formula, space group, theory, remark, result
MnRhAs, P4/nmm, DFT (PBE), -, total magnetic moment 3.31 μB per formula unit
Ra2LaPaO6, Fm-3m, r2SCAN meta-GGA, -, total spin moment per formula unit 0.00 μB
PtMgLiP, "F-43m, no. 216", r2SCAN meta-GGA, -, total spin moment per formula unit 0.00 μB
Mn2CuTl3Cl8, "P-3m1, no. 164", r2SCAN+U+rVV10, -, total spin moment 0.00 μB per formula unit
Ni3Pt3Co2, "Pm, no. 6", DFT (PBEsol), another spin order may be lower, total spin moment per formula unit 6.88 μB
OsUB4, "Cmmm, no. 65", r2SCAN meta-GGA, -, net magnetic moment per f.u. 0.00 μB
Zn2Ta3O5N3, Cmc21, DFT (PBEsol), -, magnetic moment 0.00 μB per formula unit
Pd5CoSi2, "P-4, no. 81", r2SCAN meta-GGA, -, net moment 0.00 μB/formula unit
SnAl2ZnO6, "Pc, no. 7", r2SCAN+rVV10, -, magnetic moment 0.00 μB per formula unit
CsBa7Cu4As7O32S, "Pm, no. 6", r2SCAN+U, -, total spin moment 0.00 μB per formula unit
CsMn(HSO4)(SO4)·2H2O, P1, r2SCAN+U, -, magnetic moment per formula unit 5.00 μB
TcHfSi, "P-62m, no. 189", DFT-LDA, -, magnetic moment 0.00 μB per formula unit